Computed values

When Co2La3B2N3 (I4/mmm, #139) is calculated with r²SCAN, the unsigned quadrupole coupling constant (QCC) of B is 1.15 MHz and the highest B NQR frequency is 0.577 MHz.